First-principles data

tetragonal Mn2Sb (P4/nmm) | LAK | unit cell volume: 122.6 Å³ | number of atoms in the cell: 6 | volume per atom: 20.43 Å³